Task: estimate the DFT (r2SCAN) result for Li3SnB5O10 (space group P-1).
Answer: cell volume V 430.9 Å³ and number of formula units Z 2